Compound  Symmetry  Theory  Result
Cs2O (caesium oxide)  Pnnm, no. 58  DFT-r2SCAN  unit cell volume (Z = 2) 196.7 Å³
CuSn3O4  P4mm, no. 99  rVV10  cell volume V 138.6 Å³; number of atoms in the cell 8
AlCr  P4/nmm, no. 129  DFT-r2SCAN  volume of the unit cell 51.45 Å³; number of formula units Z 2
AuCu2SbSe4  I-42m, no. 121  r2SCAN+rVV10  volume of the conventional unit cell (Z = 2) 378.1 Å³
MoHfLi2O6  R3, no. 146  DFT-PBEsol  unit cell volume (hexagonal axes, 30 atoms) 331.8 Å³
Ga2Ta4C  Pbam, no. 55  DFT-r2SCAN  unit cell volume (14 atoms) 220.1 Å³
Mo3Ti2HfN6  P3m1, no. 156  DFT-PBEsol  cell volume V (12 atoms) 119.9 Å³; volume per atom 9.990 Å³
Ga2ScAcO6  R-3, no. 148  DFT-r2SCAN  unit cell volume (hexagonal axes) 420.9 Å³; number of atoms in the cell 30; volume per atom 14.03 Å³
PbZnLiNaSe4  Pc, no. 7  DFT-PBEsol  volume of the conventional unit cell 437.7 Å³; number of atoms in the cell 16
In3Pt2Rh2Sc  Cm, no. 8  PET-OMat-S (machine-learned potential)  volume of the unit cell 278.3 Å³; number of atoms in the cell 16
Hg3BeS2Se2  Fmm2, no. 42  optPBE-vdW  unit cell volume (32 atoms) 807.3 Å³
AlGaO3  R-3c, no. 167  DFT-PBE  conventional cell volume (hexagonal axes) 285.2 Å³; number of formula units Z 6